Simulation summary

We ran DFT-r2SCAN on URu2Pt (space group P4/mmm) and found that its cell volume is 64.28 Å³ and its number of atoms in the cell is 4.
When SrSiTeO6 (space group P312) is calculated with DFT-HSE06, the unit cell volume (Z = 1) is 115.1 Å³.
When tetragonal HfScN$_{2}$ (space group P4/mmm, #123) is calculated with DFT-PBEsol, the volume of the unit cell is 44.75 Å³ and the number of atoms in the cell is 4.
When tetragonal Zn$_{3}$Al$_{12}$Ge (space group P4/mmm, #123) is calculated with DFT-r2SCAN, the unit-cell volume (16 atoms) is 253.4 Å³.
We ran PET-OMAD-S (machine-learned potential) on rhombohedral Li$_{2}$TaNbO$_{6}$ (space group R$\bar{3}$, #148) and found that its cell volume V (hexagonal axes) is 317.1 Å³, its number of atoms in the cell is 30 and its volume per atom is 10.57 Å³.
We ran DFT (LDA) on tetragonal BaNiIrSi$_{2}$ (space group I$\bar{4}$m2, #119) (remark: doubtful: it relaxed to a cell whose proportions differ from the given one's by over 8%) and found that its unit cell volume is 187.6 Å³ and its number of atoms in the cell is 10.
When Zr4AsC2S (space group P-6m2) is calculated with DFT-r2SCAN, the unit cell volume (Z = 1) is 128.0 Å³ and the volume per atom is 15.99 Å³.
We ran SCAN on 2H-Ag and found that its volume of the conventional unit cell is 34.28 Å³, its number of atoms in the cell is 2 and its volume per atom is 17.14 Å³.
We ran DFT-r2SCAN on monoclinic SrCd$_{2}$F$_{6}$ (space group C2/m, #12) and found that its conventional cell volume (Z = 2) is 311.1 Å³ and its volume per atom is 17.28 Å³.
We ran DFT-PBE on L10 PtZn and found that its unit cell volume (2 atoms) is 29.25 Å³.
When trigonal TiAl$_{2}$ (space group P$\bar{3}$m1, #164) is calculated with DFT-PBE, the unit cell volume (3 atoms) is 50.18 Å³.
When hexagonal perovskite Ba$_{5}$Ta$_{4}$O$_{15}$ is calculated with BEEF-vdW, the cell volume V (Z = 1) is 356.6 Å³.
We ran WC on tetragonal TiNb$_{2}$Cr (space group P4/mmm, #123) and found that its unit cell volume is 62.65 Å³ and its number of atoms in the cell is 4.
When monoclinic PbPrO$_{2}$Cl (space group P2$_{1}$/m, #11) is calculated with DFT-r2SCAN, the unit cell volume is 223.9 Å³ and the number of atoms in the cell is 10.
When cubic Hg$_{4}$TeSe$_{3}$ (space group P$\bar{4}$3m, #215) is calculated with Stillinger-Weber (force field), the cell volume V is 235.8 Å³ and the number of formula units Z is 1.
When monoclinic LiAgAl$_{2}$Te$_{4}$ (space group Pc, #7) is calculated with DFT-r2SCAN, the unit cell volume (16 atoms) is 487.7 Å³ and the volume per atom is 30.48 Å³.
When tetragonal LaCoN$_{2}$ (space group I$\bar{4}$2d, #122) is calculated with DFT-r2SCAN, the unit cell volume (16 atoms) is 211.5 Å³.
When rhombohedral CaYSe$_{2}$ (space group R$\bar{3}$m, #166) is calculated with BEEF-vdW, the conventional cell volume (hexagonal axes) is 304.6 Å³ and the number of atoms in the cell is 12.
When tetragonal Gd$_{2}$O$_{2}$Te (space group I4/mmm, #139) is calculated with PET-OMat-S (machine-learned potential), the unit cell volume is 199.7 Å³ and the number of formula units Z is 2.
We ran DFT-r2SCAN on tetragonal BaAg$_{2}$Si$_{2}$ (space group I4/mmm, #139) and found that its cell volume V (Z = 2) is 217.8 Å³.
When triclinic CuAgP$_{2}$O$_{4}$ (space group P1, #1) is calculated with MACE-MPA-0 (machine-learned potential), the unit cell volume is 125.6 Å³, the number of atoms in the cell is 8 and the volume per atom is 15.71 Å³.
When orthorhombic K$_{2}$AuBi (space group Cmcm, #63) is calculated with PET-OMAD-S (machine-learned potential), the conventional cell volume (Z = 4) is 547.1 Å³.
We ran DFT-HSE06 on monoclinic Na$_{2}$LaSbTe$_{3}$S (space group Pm, #6) and found that its unit cell volume is 251.4 Å³, its number of formula units Z is 1 and its volume per atom is 31.42 Å³.
We ran r²SCAN+rVV10 on monoclinic ordered Zr$_{0.5}$Ti$_{0.5}$Se$_{2}$ (space group P2/c, #13) and found that its unit cell volume is 294.7 Å³, its number of atoms in the cell is 12 and its volume per atom is 24.56 Å³.
We ran DFT-r2SCAN on orthorhombic Y$_{7}$Rh$_{20}$B$_{14}$ (space group Fmmm, #69) and found that its unit cell volume is 2160 Å³ and its number of formula units Z is 4.
When monoclinic FeCo$_{4}$Sn (space group C2/m, #12) is calculated with MACE-MPA-0 (machine-learned potential), the volume of the conventional unit cell is 151.7 Å³ and the number of formula units Z is 2.
When orthorhombic LaCoAl$_{4}$ (space group Pmma, #51) is calculated with PET-OMat-S (machine-learned potential), the unit cell volume (Z = 2) is 219.2 Å³.
We ran DFT-r2SCAN on orthorhombic YNi$_{4}$Al (space group Cmmm, #65) and found that its conventional cell volume is 165.8 Å³, its number of atoms in the cell is 12 and its volume per atom is 13.82 Å³.
We ran r²SCAN+rVV10 on orthorhombic BaSrPb (space group Pmc2$_{1}$, #26) and found that its unit-cell volume is 492.7 Å³ and its number of formula units Z is 4.
We ran DFT-HSE06 on As2 In2 K1 O1 Rb1 (space group Cm, no. 8) and found that its volume of the unit cell (Z = 2) is 381.3 Å³.
When monoclinic La$_{3}$YPSbBi$_{2}$ (space group Pm, #6) is calculated with PET-MAD-S 1.6 (machine-learned potential), the unit cell volume (Z = 1) is 261.0 Å³.
When rhombohedral RbAlBiH (space group R3m, #160) is calculated with PET-OMAD-S (machine-learned potential), the unit-cell volume (hexagonal axes, Z = 3) is 339.3 Å³.